crystal; space group; theory; total magnetic moment [μB/formula unit]
MgMo3S3Se; P1; r2SCAN; 0.00
As4CdMgSi2; I-4; r2SCAN; 0.00
AlCoFe; P3m1; r2SCAN; 3.31
CoMn2P2Rh; P2_1/m; PBE; 6.08